Computed values

La$_{4}$Ni$_{3}$Zn (#25) / r2SCAN / formation enthalpy -0.26 eV/atom
As$_{3}$In$_{4}$Na (#164) / r2SCAN+rVV10 / formation enthalpy -0.29 eV/atom